{"compound": "PbRbPS4", "space_group": "P212121", "method": "DFT-HSE06", "electronic permittivity": 4.75, "refractive index": 2.18, "birefringence": 0.315, "reflectance below the gap": 0.137, "electronic polarisability [Å³ per formula unit]": 24.6}
{"compound": "SrGe2O5", "space_group": "P-1", "method": "DFT-r2SCAN", "electronic permittivity": 3.59, "ionic permittivity": 8.25, "refractive index": 1.89, "birefringence": 0.054, "reflectance below the gap": 0.095, "electronic polarisability [Å³ per formula unit]": 10.6}
{"compound": "FeCsP2O7", "space_group": "P21/c", "method": "r2SCAN+U and HSE06", "electronic permittivity": 2.94, "ionic permittivity": 5.22, "refractive index": 1.71, "birefringence": 0.024, "reflectance below the gap": 0.069, "electronic polarisability [Å³ per formula unit]": 14.7}
{"compound": "calcium aluminum nitride (Ca3Al3N5)", "space_group": "P-1", "method": "DFT-HSE06", "electronic permittivity": 4.57, "refractive index": 2.14, "birefringence": 0.032, "reflectance below the gap": 0.131, "electronic polarisability [Å³ per formula unit]": 18.8}
{"compound": "BaMg3(CO3)4", "space_group": "R32", "method": "DFT-HSE06", "electronic permittivity": 2.63, "refractive index": 1.62, "birefringence": 0.153, "reflectance below the gap": 0.056, "electronic polarisability [Å³ per formula unit]": 18.3}
{"compound": "C8H10CoN4O6S2", "space_group": "P-1", "method": "DFT-HSE06", "electronic permittivity": 3.26, "refractive index": 1.80, "birefringence": 0.424, "reflectance below the gap": 0.082, "electronic polarisability [Å³ per formula unit]": 30.8}
{"compound": "Na2Ti3O7", "space_group": "P21/m", "method": "DFT-HSE06", "electronic permittivity": 3.86, "refractive index": 1.97, "birefringence": 0.225, "reflectance below the gap": 0.106, "electronic polarisability [Å³ per formula unit]": 16.9}
{"compound": "potassium gold fluoride (KAuF4)", "space_group": "I4/mcm", "method": "DFT-HSE06", "electronic permittivity": 2.21, "refractive index": 1.49, "birefringence": 0.045, "reflectance below the gap": 0.038, "electronic polarisability [Å³ per formula unit]": 7.02}
{"compound": "yttrium cobalt iodide (Y7CoI12)", "space_group": "R-3", "method": "DFT-HSE06", "electronic permittivity": 6.15, "refractive index": 2.48, "birefringence": 0.180, "reflectance below the gap": 0.181, "electronic polarisability [Å³ per formula unit]": 110}
{"compound": "scandium titanium iridium oxide (ScTiIrO6)", "space_group": "P-31c", "method": "PBEsol+U", "electronic permittivity": 13.3, "ionic permittivity": 25.7, "refractive index": 3.64, "birefringence": 0.936, "reflectance below the gap": 0.324, "electronic polarisability [Å³ per formula unit]": 19.1}
{"compound": "Al7Te10", "space_group": "R32", "method": "r2SCAN and r2SCAN+rVV10", "electronic permittivity": 6.98, "ionic permittivity": 2.42, "refractive index": 2.64, "birefringence": 0.074, "reflectance below the gap": 0.203, "electronic polarisability [Å³ per formula unit]": 86.9}
{"compound": "Ga2GeS4", "space_group": "Cccm", "method": "DFT-r2SCAN", "remark": "has imaginary modes", "electronic permittivity": 8.66, "refractive index": 2.94, "birefringence": 0.137, "reflectance below the gap": 0.243, "electronic polarisability [Å³ per formula unit]": 25.3, "highest polar longitudinal frequency [cm-1]": 383}
{"compound": "scandium tin fluoride (ScSnF7)", "space_group": "P21", "method": "DFT-r2SCAN", "electronic permittivity": 2.34, "ionic permittivity": 5.88, "refractive index": 1.53, "birefringence": 0.021, "reflectance below the gap": 0.044, "electronic polarisability [Å³ per formula unit]": 8.76}
{"compound": "CaTiP2O8", "space_group": "C2/c", "method": "DFT-HSE06", "electronic permittivity": 3.21, "refractive index": 1.79, "birefringence": 0.094, "reflectance below the gap": 0.080, "electronic polarisability [Å³ per formula unit]": 14.7}
{"compound": "mercury beryllium selenide (HgBeSe2)", "space_group": "I-42d", "method": "DFT-r2SCAN", "electronic permittivity": 7.88, "ionic permittivity": 7.59, "refractive index": 2.81, "birefringence": 0.174, "reflectance below the gap": 0.225, "electronic polarisability [Å³ per formula unit]": 14.9}
{"compound": "potassium niobium oxide (KNb3O8)", "space_group": "Cmcm", "method": "DFT-HSE06", "electronic permittivity": 3.65, "refractive index": 1.91, "birefringence": 0.197, "reflectance below the gap": 0.098, "electronic polarisability [Å³ per formula unit]": 20.3}